DFT results

TiMnCu4Ga2 (P4/mmm) was studied in r2SCAN, where its total magnetic moment per atom equals 0.51 μB/atom.

Mn3Rh4Al (Pmmm) was studied in r2SCAN, where its number of electrons in occupied 3d states per Mn atom equals 5.5, its Mn 3d-band center vs. E_F (occupied states) equals -2.64 eV, its number of electrons in occupied 4d states per Rh atom equals 8.5, its Rh 4d-band center vs. E_F (occupied states) equals -2.65 eV, its number of electrons in occupied 3p states per Al atom equals 2.2 and its Al 3p-band center vs. E_F (occupied states) equals -3.81 eV.

Within r2SCAN+rVV10, CsLiCd2Cl6 (C2/c) is found to have a computed band gap of 4.00 eV.

the orthorhombic NiSi(001)/orthorhombic MoO3(100) interface was studied in r2SCAN+rVV10, where its shortest film–substrate distance equals 1.62 Å and its interface dipole equals -2.02 eV.

Sc2ZrGa6 (P6/mmm) was studied in r2SCAN, where its shear modulus equals 57.0 GPa, its E-modulus equals 143 GPa, its Poisson's ratio σ equals 0.26, its calculated density equals 6.33 g/cm³, its bulk modulus (K) equals 94.3 GPa and its A^U equals 1.6.

The (001) face of YPtGa (Pnma) (top layer Y, then Pt) was studied in r2SCAN, where its E_surf equals 1.61 J/m2.

Mn2TiS4 (C2/m) was studied in r2SCAN, where its bulk modulus divided by modulus of rigidity equals 2.06, its v_l equals 5.53 km s⁻¹, its transverse acoustic velocity equals 3.00 km s⁻¹, its Debye-averaged speed of sound equals 3.35 km s⁻¹, its Θ_D equals 381 K and its amorphous limit of the lattice thermal conductivity equals 0.94 W m-1 K-1.

La5LiS8 (I-4) was studied in HSE06, where its E_form equals -2.31 eV/atom.